Computed values

PET-OMat-S (machine-learned potential) run on silver tantalum telluride Ag3TaTe4 (P-43m) finished: isotropic shear modulus μ (Hill approximation) = 6.86 GPa, polycrystalline Young's modulus (Hill) = 18.20 GPa, elastic constant C11 = 30.75 GPa, elastic constant C12 = 10.79 GPa, elastic constant C44 = 5.32 GPa, Poisson's ratio νH in the Hill approximation = 0.326
DD-RSH-CAM run on PtSiSb (Pbca), H in an interstitial position finished: donor level (1+/0) above Ev = 0.16 eV, donor level (1+/0) below Ec = 0.00 eV
r²SCAN+rVV10 run on Ba3TiBi3 intermetallic (Cmce) finished: Ba 5d partial density of states at the Fermi level per eV per Ba atom = 0.31, Ti 3d partial density of states at the Fermi level per eV per Ti atom = 1.25, Bi 6s partial density of states at the Fermi level per eV per Bi atom = 0.007, Bi 6p partial density of states at the Fermi level per eV per Bi atom = 0.11
r2SCAN meta-GGA run on YSc4Pd5 intermetallic (P4/mmm) finished: ρ(300 K) = 14.0 μΩ-cm
r2SCAN meta-GGA run on BaFeSn3 intermetallic (I4mm) finished: Vzz(Ba) = 1.69 ×10²¹ V/m², EFG asymmetry (Ba) = 0.00, unsigned quadrupole coupling constant (QCC) of Ba = 9.64 MHz, highest NQR transition frequency for Ba = 4.82 MHz, Vzz(Fe) = -2.76 ×10²¹ V/m², EFG asymmetry (Fe) = 0.00
r²SCAN+U run on cadmium manganese tin oxide CdMn2SnO6 (R3) finished: NV (300 K) = 7.6e+19 per cm³, E(VB) − E(VB−1) in the spin channel of the valence-band maximum = 0.22 eV, magnitude of the VBM offset between spin channels = 1.53 eV
r²SCAN+rVV10 run on Tl3VSe2S2 (Fmm2) finished: formation energy per atom = -0.68 eV/atom
r2SCAN meta-GGA run on ScHfAu4 intermetallic (P4/mmm) finished: abs. cross section per particle volume (small sphere in water, 400–700 nm) = 12 μm²/μm³, abs. cross section per particle volume (small sphere in water, 700–1350 nm) = 5.1 μm²/μm³